GFN1-xTB (tight binding) gives GeSi3 in R-3 a unit cell volume (hexagonal axes) of 494.7 Å³ and a number of formula units Z of 6.